DFT results

Within r2SCAN+SOC, electrons in YCu2ScO4 (P-3m1) is found to have a peak thermoelectric power factor per relaxation time at room temperature of 13 ×10¹⁰ W/(m K² s), a peak thermoelectric power factor per relaxation time at 600 K of 26 ×10¹⁰ W/(m K² s) and a peak thermoelectric power factor per relaxation time at 900 K of 34 ×10¹⁰ W/(m K² s).
Within DFT (r2SCAN), Ca₈Ni₂Ag (P1̄, #2) is found to have a bulk modulus of 25 GPa.